## NbAu3 (P4/mmm)
r2SCAN results
density of electronic states at εF: 0.53 per eV per atom

## ZnFeP2O7 (P21/c)
r2SCAN+U results
shortest P–O bond length: 1.50 Å
shortest Zn–O bond length: 1.95 Å
shortest Fe–O bond length: 2.04 Å

## CoGaTeO6 (P42nm)
r2SCAN+SOC results
magnitude of the valence-band spin splitting: 0.00 meV
energy separation of the spin-split conduction bands: 0.00 meV

## Al2Mo3O12 (Pbcn), O self-interstitial (O_i)
r2SCAN with HSE06 band edges results
zero-phonon line energy E_ZPL for capture of a hole by the defect with charge -1: 3.26 eV
relaxation energy for hole capture in charge state -1: 2.91 eV

## C4H4N8 (P21/c), pressure: 1 GPa
BEEF-vdW results
remark: doubtful
hole conductivity effective mass (directional harmonic mean): 3.892 mₑ

## Ti3Ru2Pb2 (I4/mmm)
r2SCAN results
E_f: -0.4 eV atom⁻¹

## Mg6IrPd5 (Cmmm)
r2SCAN results
ρλ along the worst axis: 16.4 ×10⁻¹⁶ Ω m²

## PdB2O4 (I-42d), Al substituting for B (Al_B), Wyckoff position 8d at (1.0, 0.25, 0.12), chemical potential limit that minimizes the defect formation energy
r2SCAN with HSE06 band edges results
defect formation energy ΔHD,q (q = 0, EF = EV): 1.35 eV

## InP, vacancy on the P sublattice (V_P)
r2SCAN results
charge-state transition level (+3/+1) referenced to the VBM: -0.04 eV
charge-state transition level (+1/-1) referenced to the VBM: 0.77 eV

## RhSnSbO6 (P42nm), 300 K
r2SCAN results
median heat-carrier MFP: 97 nm
median speed of heat-carrying phonons: 3.7 km s⁻¹
τ_median of heat-conducting phonons: 23 ps

## Ba2CuTeS5 (Cmc21)
r2SCAN+rVV10 shifted to the HSE06 gap results
index of refraction along a at a wavelength of 589 nm: 2.46
b-axis refractive index at 589 nm: 2.81
index of refraction along c at a wavelength of 589 nm: 2.90

## Fe3Pd12Zn (P4/mmm)
r2SCAN results
site-projected magnetic moment of Zn: -0.03 Bohr magnetons